{"formula": "Hf-Mg-O glass (cation ratio Hf:Mg = 84:16)", "xc": "r2SCAN+rVV10", "remark": "a learned potential made the glass", "S_vib at room temperature [k_B per atom]": 2.41, "ZPVE [meV per atom]": 67.9}
{"formula": "Hf-Ta-O glass (cation ratio Hf:Ta = 61:39)", "xc": "r2SCAN+rVV10", "remark": "a learned potential made the glass", "S_vib at room temperature [k_B per atom]": 2.43, "ZPVE [meV per atom]": 69.8}